Computed values

r2SCAN+rVV10 predicts that rhombohedral Na2Sn(OH)6 (R-3, No. 148) has a field gradient Vzz (Na) of 0.51 ×10²¹ V/m², a field gradient's asymmetry (Na) of 0.00, a quadrupole coupling size (Na) of 1.27 MHz, a highest NQR line (Na) of 0.636 MHz, a field gradient Vzz (Sn) of -0.75 ×10²¹ V/m² and a field gradient's asymmetry (Sn) of 0.00.
r2SCAN predicts that tetragonal Ca2Zn4Ga3Sn (P-4m2, No. 115) has an interband ε2 (3 eV) of 21 and an interband ε2 (5 eV) of 5.6.
r2SCAN with HSE06 band edges predicts that a fluorine dopant on a selenium site in trigonal Sr2Zn2O2SeS (P3m1, No. 156) (at the defect's most favorable μ limit) (remark: further charges may be stable) has a formation energy with Fermi level in mid gap of 1.55 eV.
r2SCAN+rVV10 predicts that monoclinic Tl3Pu2ZrS6 (C2/m, No. 12) has a magnetisation of 0.42 T and a spin polarisation at Fermi level of 100 %.